Calculated properties

PET-MAD-S 1.6 (machine-learned potential) predicts that Ca₂ZnO₂I₂ in C2/m has a volume of the conventional unit cell (Z = 2) of 325.6 Å³ and a volume per atom of 23.26 Å³.
r2SCAN predicts that cubic Mn3Ga in Fm-3m (remark: not the ground state; doubtful) has a unit cell volume of 232.2 Å³ and a number of formula units Z of 4.
HSE06 gives Ga4C2SSe in I-4 a volume of the conventional unit cell of 262.6 Å³, a number of formula units Z of 2 and a volume per atom of 16.41 Å³.
HSE06 gives NbTe4Br in P-1 a volume of the conventional unit cell (12 atoms) of 414.4 Å³ and a volume per atom of 34.53 Å³.
HSE06 gives ordered CuGa₀.₅Al₀.₅O₂ in C2/c a unit cell volume of 335.0 Å³ and a number of atoms in the cell of 32.
r2SCAN predicts that La2RuAuIn in P21/m has a volume of the unit cell of 257.2 Å³, a number of formula units Z of 2 and a volume per atom of 25.72 Å³.
r2SCAN predicts that CaMgAgZn₂ in Imm2 has a unit cell volume (10 atoms) of 208.0 Å³ and a volume per atom of 20.80 Å³.
r2SCAN gives fcc Fe in Fm-3m (remark: not the ground state; doubtful) a unit cell volume (4 atoms) of 49.17 Å³.